crystal  symmetry  system  method  remark  computed energy gap [eV]  lab value
Ag2Mo2O5(SeO3)2  C2/c  -  r2SCAN  -  2.06  -
TiNi2Si6  P-3m1  biaxially strained by -3% in the (0001) plane  TASK  -  0.00  -
MgHg2Zn2Se5  I-4m2  -  HISS  -  1.70  -
Ca2LaAgSe4  P2/m  -  r2SCAN+rVV10  -  1.29  -
NH4CoPO4·H2O  Pnma  -  HSE06  -  4.64  -
NaTlFe2Cl8  C2/m  -  HSE06  -  3.34  -
Cs3Mn2I8  R-3m  -  HSE06  -  0.00  -
SrPtGa(11-20) surface  P-6m2  6.5 Å thick film  PBEsol  -  0.00  -
PbInSeI  Pmmn  -  HSE06  -  1.32  -
ε-ytterbium(III) sulfide  -  -  HSE06  -  2.07  Yb2S3 (cubic): band gap = 2.38 eV
KNaBr2  R-3m  -  HSE06  -  5.53  -
Cd4S2SeTe  C2/m  -  AM05  -  0.00  -
LiAlSi2As4  I-4  -  HSE06  -  1.76  -
Ta6V7  R-3m  (10-11) surface, 8.5 Å film  HSE06  -  0.00  -
V2MoO8  C2/m  -  HSE06  -  0.86  -
TiRhAgAl  I-4m2  on the lattice of TiCoAgAl  HSE12s  doubtful: it relaxed to a cell whose proportions differ from the given one's by over 8%  0.00  -